Within optB86b-vdW, Fe2RhAu (space group C2/m) (remark: another spin order may be lower) is found to have a magnetic moment of 6.66 μB per formula unit. Zr3Ni2AuAl3 (space group P-62m) was studied in DFT (r2SCAN), where its total magnetic moment per formula unit equals 0.00 μ_B. Within r2SCAN+rVV10, V2ZnGa4 (space group P4/mbm) is found to have a magnetic moment of 0.00 μB per formula unit. La3Fe2O10 (space group C2/m) was studied in DFT-PBE, where its total spin moment equals 0.00 μB/formula unit. EuAg4Sb2 (space group R-3m) was studied in DFT-PBEsol, where its total spin moment per formula unit equals 6.85 μB. rock-salt manganese(II) oxide was studied in vdW-DF3-opt2 (remark: in its own antiferromagnetic order), where its total magnetic moment per formula unit equals 0.00 μ_B. RaBe2S3 (space group Cmcm) was studied in DFT (r2SCAN), where its magnetic moment equals 0.00 μB/formula unit. TiN (space group P-6m2) was studied in DFT-PBE, where its M_tot equals 0.47 μB per formula unit. manganese bromide (MnBr2) (space group P-1) was studied in r2SCAN+U+rVV10, where its total spin moment per formula unit equals 3.3 μB. YF3 (space group P63cm) was studied in r2SCAN0, where its total magnetic moment equals 0.00 μB/formula unit. Within DFT (r2SCAN), ScMn2B4 (space group Immm) is found to have a magnetic moment per formula unit of 0.00 μB. Within DFT (r2SCAN), NaVH4 (space group P4mm) is found to have a total magnetic moment per formula unit of 0.00 μB. Within DFT (r2SCAN), V2FeRh5 (space group Pbam) is found to have a net magnetic moment of 0.00 μB per formula unit. Within hybrid DFT (HSE06), MgMnS2 (space group C2/m) is found to have a total magnetic moment of 0.00 μB per formula unit. Hf8Ti16TlC16S12 (space group P-6m2) was studied in DFT (r2SCAN), where its magnetic moment per formula unit equals 0.00 μB. Co12Pt17 (space group I-43m) was studied in DFT (r2SCAN), where its total magnetic moment equals 31.90 μB per formula unit. hexagonal iron germanide (space group P6/mmm) was studied in r2SCAN+rVV10 (remark: other calculations of this phase find no net moment), where its magnetic moment equals 2.24 μB per formula unit. TiTaO4 (space group I41md) was studied in DFT (r2SCAN) (remark: other calculations of this phase find no net moment), where its total spin moment equals 1.00 μB/formula unit. Within DFT (r2SCAN), hexagonal zirconium monophosphide is found to have a total spin moment per formula unit of 0.00 μB. AlWO4 (space group C2/m) was studied in r2SCAN+U, where its magnetic moment equals 0.00 μB/formula unit. Within r2SCAN+rVV10, Tl3BiSe4 (space group I-43m) is found to have a total spin moment of 0.00 μB/formula unit. VClOF6 (space group Pm) was studied in r2SCAN+D4, where its net magnetic moment equals 0.00 μB/formula unit. Ge4HBr3·2H2O (space group P1) was studied in r2SCAN+rVV10, where its magnetic moment equals 0.00 μB per formula unit. Pt2Pd2Co3Ni (space group C2/m) was studied in DFT (r2SCAN) (remark: another spin order may be lower), where its M_tot equals 8.72 μB per formula unit.